GaAl$_{2}$N$_{3}$ (space group Cc, No. 9); r2SCAN; average distance between Al and its 4 nearest neighbours 1.889 Å